First-principles data

rev-vdW-DF2 predicts that Ti2Cl3I3 in Amm2 has a volume of the unit cell (16 atoms) of 480.5 Å³.

r2SCANh gives AgAuK₂S₂ in C2/m a volume of the unit cell of 322.6 Å³, a number of formula units Z of 2 and a volume per atom of 26.88 Å³.

MACE-MPA-0 (machine-learned potential) predicts that OSc₂ in P6₃mc has a volume of the unit cell of 94.04 Å³, a number of atoms in the cell of 6 and a volume per atom of 15.67 Å³.

LDA gives AlSe (aluminum monoselenide) in P6₃mc a volume of the unit cell of 384.9 Å³, a number of formula units Z of 8 and a volume per atom of 24.06 Å³.

GGA-PBEsol gives Sc2Zn in I4/mmm a volume of the unit cell of 120.6 Å³ and a number of formula units Z of 2.

r2SCAN+U gives MnMo₂O₇ in P6₃/m a volume of the unit cell (Z = 2) of 391.8 Å³ and a volume per atom of 19.59 Å³.

GGA-PBEsol gives CoFe₃MnPt in Pmm2 (remark: doubtful) a volume of the unit cell (6 atoms) of 69.45 Å³.

r²SCAN predicts that Ag₂AsS₃ in Imm2 has a volume of the unit cell (Z = 2) of 268.1 Å³.

GGA-PBEsol predicts that La₂O₂Sc in I4/mmm (remark: doubtful: a missing or small moment may come from starting with too little spin, or none) has a volume of the unit cell (10 atoms) of 259.0 Å³.

GGA-PBEsol gives PdPtSn₂ in Pmn2₁ a volume of the unit cell of 152.9 Å³, a number of formula units Z of 2 and a volume per atom of 19.12 Å³.

LDA predicts that C₅MoNb₂Ta₂ in R3̄m has a volume of the unit cell (hexagonal axes) of 320.0 Å³ and a number of formula units Z of 3.

r²SCAN predicts that CuSe₇SnY₃ in P6₃ has a volume of the unit cell (24 atoms) of 587.1 Å³.

GGA-PBEsol predicts that AsC₅Mn₂Ti₄ in P6₃/mmc has a volume of the unit cell of 243.1 Å³ and a number of atoms in the cell of 24.

r²SCAN gives Li3Yb3BiSb2 in P-62m a volume of the unit cell (9 atoms) of 221.1 Å³ and a volume per atom of 24.57 Å³.

r²SCAN gives rutile tungsten dioxide a volume of the unit cell of 66.51 Å³, a number of atoms in the cell of 6 and a volume per atom of 11.09 Å³.

MACE-MPA-0 (machine-learned potential) gives K3Mg2BiO6 in C2/m a volume of the unit cell of 344.6 Å³ and a number of formula units Z of 2.